DFT results

Task: estimate the PBEsol result for tetragonal InGa2P3 in #119.
Answer: cell volume V (12 atoms) 261.1 Å³ and volume per atom 21.76 Å³

Q: What does PBE+U give for orthorhombic Gd2ZnSb2 in #72?
A: The cell volume V (Z = 4) is 545.4 Å³ and the volume per atom is 27.27 Å³.

Q: What does r2SCAN+U give for LaPu2O6 in Cm?
A: The cell volume (18 atoms) is 245.3 Å³.

Q: What does PBEsol give for rhombohedral SbFeO3 in #160 (remark: not the ground state)?
A: The unit cell volume (hexagonal axes, Z = 3) is 180.4 Å³.

Q: What does HSE06 give for In4Al2AsSb5 in C2?
A: The conventional cell volume (24 atoms) is 761.7 Å³ and the volume per atom is 31.74 Å³.

Task: estimate the HSE06 result for SrCa4O5 in C2/m.
Answer: unit cell volume 289.5 Å³, number of atoms in the cell 20 and volume per atom 14.47 Å³

Q: What does PBEsol give for rhombohedral Ag2Cu2Al in #160?
A: The unit cell volume (hexagonal axes, 15 atoms) is 215.9 Å³ and the volume per atom is 14.39 Å³.

Q: What does GFN1-xTB (tight binding) give for hexagonal W3AgS3 in #176?
A: The cell volume is 237.2 Å³ and the number of formula units Z is 2.

Task: estimate the r2SCAN+SOC result for Ti4CoP in I422.
Answer: cell volume (12 atoms) 174.2 Å³

Task: estimate the r2SCAN result for monoclinic Cu3GaAl8O15 in #8.
Answer: conventional cell volume (54 atoms) 526.0 Å³

Q: What does SevenNet-l3i5 (machine-learned potential) give for AuAg3In2 in Pm?
A: The cell volume V is 120.1 Å³ and the number of atoms in the cell is 6.

Q: What does r2SCAN+D3(BJ)-ATM give for rhombohedral Sc3Y2Al2N7 in #160?
A: The volume of the conventional unit cell (hexagonal axes, Z = 3) is 475.1 Å³.

Task: estimate the r2SCAN result for orthorhombic Na2TbWO4(PO4) in #73.
Answer: conventional cell volume (104 atoms) 1508 Å³

Q: What does WC give for cubic NaLi7 in #229?
A: The conventional cell volume (16 atoms) is 358.3 Å³.

Q: What does PBEsol give for monoclinic ScNbFeGe2 in #12?
A: The unit-cell volume (Z = 4) is 315.5 Å³ and the volume per atom is 15.77 Å³.

Task: estimate the r2SCAN result for monoclinic Cs3Cd2As2F13 in #12.
Answer: unit cell volume 704.8 Å³, number of formula units Z 2 and volume per atom 17.62 Å³

Task: estimate the r2SCAN result for monoclinic Sr2CaIrO6 in #14.
Answer: cell volume 275.4 Å³ and number of atoms in the cell 20

Q: What does r2SCAN+rVV10 give for hexagonal AgRu in #187?
A: The volume of the conventional unit cell (2 atoms) is 30.34 Å³.

Q: What does r2SCAN-L give for Ca5Pb4Al in P4/mmm?
A: The unit cell volume (Z = 1) is 288.3 Å³.

Q: What does HSE06 give for tetragonal AgLiHgSiSe4 in #82?
A: The unit cell volume is 399.7 Å³ and the number of formula units Z is 2.

Task: estimate the PBEsol result for CaF2-type nickel disilicide.
Answer: unit cell volume 157.0 Å³ and number of atoms in the cell 12

Q: What does PBEsol give for rhombohedral Cu2SnGeO6 in #146?
A: The cell volume (hexagonal axes, 30 atoms) is 309.3 Å³.

Q: What does r2SCAN give for tetragonal MnCuAl2 in #139?
A: The cell volume V (Z = 2) is 107.5 Å³ and the volume per atom is 13.44 Å³.

Q: What does PET-OMAD-S (machine-learned potential) give for rhombohedral BaCuSi2 in #166?
A: The cell volume (hexagonal axes) is 249.1 Å³ and the number of formula units Z is 3.

Task: estimate the PET-OMat-S (machine-learned potential) result for cubic BaCd in #221.
Answer: cell volume V 77.94 Å³ and number of formula units Z 1

Task: estimate the r2SCAN0 result for triclinic Sr2Sc2(B2O5)(BO3)2 in #2.
Answer: cell volume (Z = 1) 217.9 Å³

Q: What does r2SCAN+rVV10 give for rhombohedral CsUSeS in #160?
A: The cell volume (hexagonal axes) is 380.9 Å³ and the number of atoms in the cell is 12.

Task: estimate the r2SCAN+rVV10 result for Ruddlesden-Popper barium orthoplumbate.
Answer: unit cell volume 246.1 Å³ and number of atoms in the cell 14

Task: estimate the LDA result for rhombohedral Cs2K2ZnBiP in #160.
Answer: unit cell volume (hexagonal axes, 21 atoms) 826.6 Å³

Q: What does MS0 give for SrFe2Se6 in P-31m (remark: doubtful)?
A: The volume of the conventional unit cell is 214.9 Å³ and the number of formula units Z is 1.

Task: estimate the LAK result for L12 Mn3Ge (remark: doubtful).
Answer: unit-cell volume 63.90 Å³ and number of atoms in the cell 4

Task: estimate the r2SCAN result for orthorhombic VCrB in #62.
Answer: cell volume 118.3 Å³ and number of formula units Z 4